Q: What does HSE give for KGdTe2 [R-3m] (ε_[0001] = +1.6%, uniaxial)?
A: The computed band gap is 1.71 eV.

Q: What does r²SCAN+rVV10 give for Y4AgBiS8 [R3m]?
A: The hole mass (in the ab plane) is 3.0 m_e and the hole mass (along c) is 0.44 m_e.

Task: estimate the r²SCAN result for Sc4AsSe2S [P2/m].
Answer: volume 19.8 Å³/atom

Task: estimate the r²SCAN+rVV10 with HSE06 band edges result for Pbca HfO2(010) on P3221 SiO2(10-10).
Answer: valence offset (film less substrate) 0.51 eV and conduction offset (film less substrate) -1.34 eV

Q: What does r²SCAN+rVV10 give for I-42d ZnGeP2(110) covered by P63/mmc La(0001) (remark: this method failed a lab check: work of separation)?
A: The work of separation is 2.31 J/m².

Task: estimate the LDA result for InAl5As3Sb3 [P3m1] ((11-20) biaxial strain, ε = -1%).
Answer: volume 25.8 Å³/atom

Q: What does r²SCAN+rVV10 give for Sc2Br3 [C2/m]?
A: The mean Bader basin volume (Sc) is 16.1 Å³ and the mean Bader basin volume (Br) is 35.6 Å³.

Q: What does r²SCAN give for SrMgSn(PO4)2 [P-1]?
A: The strongest infrared line is 1113 cm-1, the strongest infrared line's intensity is 1039 km/mol, the total infrared intensity is 8497 km/mol and the highest polar longitudinal frequency is 1176 cm-1.

Q: What does r²SCAN give for La2Cu3AuSn4 [P-4m2]?
A: The formation energy is -0.54 eV/atom.

Q: What does r²SCAN give for CoNiCu [P3m1]?
A: The colour CIELAB (L*) is 86, the colour CIELAB (a*) is 0.00, the colour CIELAB (b*) is 5 and the colour CIELAB (C*) is 5.

Q: What does HSE give for NaAuS4O14 [P21/c]?
A: The computed least direct gap is 3.67 eV, the computed band gap with spin-orbit coupling is 3.72 eV and the computed least direct gap with spin-orbit coupling is 3.72 eV.

Task: estimate the r²SCAN result for KCuInGaTe4 [I-4].
Answer: lowest optical phonon at the zone centre (negative if imaginary) 17.87 cm⁻¹

As measured, BaAl2O4 (P63) has a band gap of 5.8 eV (approximate).
Task: estimate the r²SCAN result for barium aluminate [P21] (without spin polarization).
Answer: computed band gap 4.74 eV

Q: What does r²SCAN shifted to the HSE06 gap give for K2SnP2O7 [P21/c]?
A: The onset of direct absorption at 1 per μm is 5.39 eV, the computed onset above band gap is 0.06 eV, the onset of direct absorption at 10 per μm is 5.48 eV, the direct absorption at 589 nm is 0.00 per μm and the efficiency of an ideal solar cell 0.5 μm thick by direct absorption is 0.0 %.

Task: estimate the HLE17 result for Pb4SSe2Te [P4/mmm] (-1% biaxial strain in the (001) plane).
Answer: computed band gap 0.76 eV

Q: What does r²SCAN give for Zr5Ni2Rh [I4/mcm]?
A: The field gradient Vzz (Ni) is 5.50 ×10²¹ V/m², the field gradient's asymmetry (Ni) is 0.40, the quadrupole coupling size (Ni) is 21.5 MHz, the highest NQR line (Ni) is 11.0 MHz, the field gradient Vzz (Rh) is -4.80 ×10²¹ V/m² and the field gradient's asymmetry (Rh) is 0.00.

Q: What does r²SCAN give for TiVGaC [P-3m1]?
A: The mean interband ε2 from 800 to 2500 nm is 31.

Q: What does RPBE against the same mixture relaxed again give for Y4Si3 [I-43d] (compare: mixture)?
A: The energy in RPBE above the mixture of its competing phases is 22 meV per atom.

Task: estimate the r²SCAN+rVV10 with HSE06 band edges result for 1L GaSe on a VSe2 electrode (remark: this method failed a lab check: a barrier's change between two contacts, against spectra).
Answer: electron barrier 1.739 eV and hole barrier 1.249 eV

Task: estimate the MS-B86bl result for CdSnBi2 [I-42d].
Answer: density of states within about 0.4 eV of the Fermi level 0.168 states/eV per atom

Q: What does r²SCAN+rVV10 with HSE06 band edges give for Br at the Se position in cristobalite-like germanium diselenide [I-42d] (remark: further charges may be stable)?
A: The zero phonon line (hole capture at charge -1) is 1.32 eV, the relaxation energy (hole capture at charge -1) is 0.60 eV, the mean phonon energy (hole capture at charge -1) is 15 meV, the lower bound on the Huang Rhys factor (hole capture at charge -1) is 38.9, the classical barrier to nonradiative capture (hole capture at charge -1) is 0.21 eV and the emission peak if radiative (hole capture at charge -1) is 0.72 eV.

Q: What does AM05+SOC give for Ti5Co4Al [P4/mmm]?
A: The density of states within about 0.2 eV of the Fermi level is 1.191 states/eV per atom, the largest spin moment on one atom is 0.883 μB and the largest orbital moment on one atom, in size is 0.035 μB.

Task: estimate the r²SCAN+rVV10 shifted to the HSE06 gap result for WS8Cl6 [P-1].
Answer: computed onset above band gap 0.03 eV, onset of direct absorption at 10 per μm 1.75 eV, direct absorption at 589 nm 18 per μm and efficiency of an ideal solar cell 0.5 μm thick by direct absorption 31.7 %

Q: What does r²SCAN+rVV10 give for C16H15N5O [P-1]?
A: The nearest neighbours (C–H) is 1.08 Å, the nearest neighbours (C–O) is 1.22 Å, the nearest neighbours (N–N) is 1.29 Å and the nearest neighbours (C–N) is 1.36 Å.

Q: What does r²SCAN give for SrPd5Sn2 [Immm]?
A: The unscreened plasma energy of free electrons is 4.02 eV, the least unscreened plasma energy over polarisations is 3.17 eV, the lowest plasmon is 11.15 eV, the plasmonic quality −ε1/ε2 at 633 nm is 0.41, the sunlight absorbed by an opaque piece is 37 % and the daylight through a 10 nm film is 29 %.

Q: What does r²SCAN+rVV10 with HSE06 band edges give for Fm-3m Rh(111) on P21/m V2O5(001) (remark: this method failed a lab check: a barrier's change between two metals on one substrate)?
A: The electron barrier is 0.33 eV and the hole barrier is 2.50 eV.

Task: estimate the r²SCAN result for Ti3MoNi2 [P4/mmm].
Answer: density of states within about 0.4 eV of the Fermi level 1.023 states/eV per atom and highest zone-centre vibration of the computed cell 300.9 cm⁻¹

Task: estimate the r²SCAN result for BaHgP2O7 [P-1].
Answer: volume 14.0 Å³/atom

Q: What does derived from Boltzmann transport at a constant relaxation time (r²SCAN's bands fitted to HSE06's, with spin-orbit coupling), and from Boltzmann transport with scattering in proportion to the density of states (r²SCAN's bands fitted to HSE06's, with spin-orbit coupling) give for La2Sc2O5 [Imma]?
A: The Seebeck coefficient without doping at 300 K on which both models agree is 36 μV/K.

Task: estimate the r²SCAN+rVV10 result for Sc4RuAu2Ga [R-3m].
Answer: formation energy -0.76 eV/atom

Q: What does r²SCAN give for LiZr2ON2 [I4/mmm]?
A: The shear modulus is 148 GPa and the Young's modulus is 363 GPa.

Task: estimate the r²SCAN+rVV10 result for the 121Sb Mössbauer parameters of BiSb3Te6 [P21/m].
Answer: mean isomer shift against InSb -5.79 mm/s